compound & space group & functional & result \\
\hline
cubic KLi4Ag3Cl12 & Im-3 & r2SCAN & magnitude of the Cl quadrupole coupling constant 33.9 MHz; position of the highest-frequency peak in the chlorine NQR spectrum 17.3 MHz \\
C6H12CaO12Zn & C2/c & r²SCAN+rVV10 & magnitude of the Zn quadrupole coupling constant 7.57 MHz; position of the highest-frequency peak in the zinc NQR spectrum 2.26 MHz \\
tetragonal BaCoAl4Si2 & P4/mmm & r2SCAN & magnitude of the Co quadrupole coupling constant 22.2 MHz; position of the highest-frequency peak in the cobalt NQR spectrum 4.76 MHz; aluminum electric field gradient (Vzz) 2.58 ×10²¹ V/m²; EFG asymmetry parameter η at the Al site 0.54; magnitude of the Al quadrupole coupling constant 9.13 MHz; position of the highest-frequency peak in the aluminum NQR spectrum 2.61 MHz \\
hexagonal Zr3NiPdAuAl3 & P-6 & r2SCAN & magnitude of the Ni quadrupole coupling constant 10.9 MHz; position of the highest-frequency peak in the nickel NQR spectrum 5.45 MHz; palladium electric field gradient (Vzz) 3.10 ×10²¹ V/m²; EFG asymmetry parameter η at the Pd site 0.00; magnitude of the Pd quadrupole coupling constant 49.4 MHz; position of the highest-frequency peak in the palladium NQR spectrum 14.8 MHz \\